Computed values

At the r²SCAN level, the 99Ru Mössbauer spectrum of Sc5VRu6 (Cmmm) shows a ⟨δ⟩ relative to Ru metal of -0.08 mm/s.

According to r²SCAN, the 99Ru Mössbauer effect in NbRu (Pmma, no. 51) has a ⟨δ⟩ relative to Ru metal of 0.03 mm/s.